Computed values

Formula  Space group  Functional  Result
Ca3RhO6  R-3  r²SCAN + spin-orbit coupling  magnetic anisotropy constant K 0.58 MJ/m³; E_MAE 0.49 meV per magnetic atom
orthorhombic Cr₂AsN  Pmmn  r²SCAN + spin-orbit coupling  magnetic anisotropy constant K 0.56 MJ/m³; E_MAE 0.086 meV per magnetic atom
rhombohedral Sc₄CoRh₂In  R3̄m  r²SCAN + spin-orbit coupling  magnetic anisotropy constant K -0.10 MJ/m³; E_MAE -0.089 meV per magnetic atom
monoclinic Fe₂RhPd₂  C2/m  r²SCAN + spin-orbit coupling  magnetic anisotropy constant K 0.69 MJ/m³; E_MAE 0.15 meV per magnetic atom; anisotropy field B_a 1.3 T; magnetic hardness parameter κ 0.69; BH_max limit 364 kJ/m³; spin-only magnetisation 1.35 T
Sc2FeZn  P4/mmm  r²SCAN + spin-orbit coupling  magnetic anisotropy constant K -0.77 MJ/m³; E_MAE -0.34 meV per magnetic atom; spin-only magnetisation 0.21 T
orthorhombic Fe₅Si  Cmmm  r²SCAN + spin-orbit coupling  magnetic anisotropy constant K 0.74 MJ/m³; E_MAE 0.064 meV per magnetic atom; anisotropy field B_a 0.89 T; magnetic hardness parameter κ 0.46; BH_max limit 856 kJ/m³; spin-only magnetisation 2.10 T
monoclinic KCr₃O₈  C2/m  r²SCAN + spin-orbit coupling  magnetic anisotropy constant K 0.043 MJ/m³; E_MAE 0.048 meV per magnetic atom
tetragonal Cr₃PtN  P4̄m2  r²SCAN + spin-orbit coupling  magnetic anisotropy constant K 11.4 MJ/m³; E_MAE 1.5 meV per magnetic atom